Computed values

Al2 Sb1 Te4 in P4/nnc (temperature: 600 K) was studied in r2SCAN+rVV10, where its cubic-to-harmonic force ratio in percent at classical thermal displacements equals 26, its four-phonon percentage of the total scattering rate of heat-carrying phonons equals 13 and its Wigner coherence term as a percentage of total κ_L equals 15.
Within r2SCAN meta-GGA, Ba3 Cs1 Mo3 O20 Rb1 Re2 in C2 is found to have a ΔH_f of -2.45 eV atom⁻¹.
Within r2SCAN meta-GGA, titanium substituting for germanium (Ti_Ge) in Ge–O glass (33.3 at.% Ge and 66.7 at.% O) (average over sites) (remark: the same calculation in HSE06 failed its lab check; a learned potential made the glass; only 2 of 6 sites gave a value) is found to have a (0/-) CTL above the VBM of 4.49 eV and a (-/2-) CTL above the VBM of 3.39 eV.
Within HSE06 hybrid DFT, F6 Fe1 Ga1 in R3̄ is found to have a high-frequency dielectric constant ε_∞ of 2.35, an optical index n of 1.53, a double refraction of 0.015, a sub-gap reflectivity R of 0.044 and an electronic polarisability of 7.14 Å³ per formula unit.